Simulation summary

Compound & Symmetry & Method & Result \\
\hline
trigonal ZnGeN$_2$ & P3m1, No. 156 & DFT-PBE & volume of the unit cell (4 atoms) 47.94 Å³ \\
tetragonal ZrTi$_3$O$_8$ & I$\bar{4}$2m, No. 121 & DFT-PBE & unit cell volume 253.5 Å³; number of formula units Z 2; volume per atom 10.56 Å³ \\
α-Na2B4O7 & P-1 & PET-OMat (a learned potential that was trained on PBE), at its own relaxed structure and not DFT's & unit cell volume (52 atoms) 614.1 Å³ \\
tetragonal W$_{14}$TaMo & I$\bar{4}$2m, No. 121 & GFN1-xTB (tight binding) & cell volume V (32 atoms) 558.5 Å³; volume per atom 17.45 Å³ \\
AgCdHgAlTe4 & I-4 & DFT-PBEsol & volume of the unit cell (16 atoms) 513.5 Å³; volume per atom 32.09 Å³ \\
rhombohedral In$_2$Ga$_3$As$_3$Bi$_2$ & R3m, No. 160 & PBE+D3(BJ) & cell volume (hexagonal axes) 867.9 Å³; number of formula units Z 3 \\
BaCaTiNbO6 & P4mm & PET-MAD-S 1.6 (machine-learned potential) & volume of the conventional unit cell 127.2 Å³; number of formula units Z 1 \\
hexagonal Ca$_5$Sb$_3$ & P6$_3$/mcm, No. 193 & r²SCAN+rVV10 & unit cell volume (16 atoms) 487.7 Å³ \\